Crystal  Space group  Theory  Result
Hf8ON2  #12  r²SCAN  average Bader charge of Hf 0.69 e; average Bader charge of O -1.52 e; average Bader charge of N -2.01 e
ordered VI0.5Br1.5  #12  r2SCAN+U+rVV10  average Bader charge of V 1.31 e; average Bader charge of I -0.59 e; average Bader charge of Br -0.68 e
Y3MgNi2  #123  r²SCAN  average Bader charge of Y 1.35 e; average Bader charge of Mg -0.54 e; average Bader charge of Ni -1.76 e
Zr3FeRh2  #123  r²SCAN  average Bader charge of Zr 1.45 e; average Bader charge of Fe -1.20 e; average Bader charge of Rh -1.57 e
Ni2TiAl  #225  r²SCAN  average Bader charge of Ni -1.49 e; average Bader charge of Ti 1.41 e; average Bader charge of Al 1.57 e
Rb3Au3As2  #166  r2SCAN+rVV10  average Bader charge of Rb 0.77 e; average Bader charge of Au -0.40 e; average Bader charge of As -0.56 e
C24H26Br2Si2  #2  r2SCAN+rVV10  average Bader charge of Si 2.96 e; average Bader charge of C -0.28 e; average Bader charge of Br -0.10 e
Zn2GaAl4  #166  r²SCAN  average Bader charge of Zn -0.37 e; average Bader charge of Ga -0.39 e; average Bader charge of Al 0.28 e
FeScIrO6  #163  r2SCAN+U  average Bader charge of Fe 1.99 e; average Bader charge of Sc 2.09 e; average Bader charge of Ir 2.23 e; average Bader charge of O -1.05 e
Ti2CoNi  P4/mmm  r²SCAN  average Bader charge of Ti 1.32 e; average Bader charge of Co -1.28 e; average Bader charge of Ni -1.36 e
Y2Fe9Al8  #166  r²SCAN  average Bader charge of Y 1.57 e; average Bader charge of Fe -1.16 e; average Bader charge of Al 0.91 e
Na2FeIO6  #14  r²SCAN  average Bader charge of Na 0.89 e; average Bader charge of Fe 1.94 e; average Bader charge of I 3.66 e; average Bader charge of O -1.23 e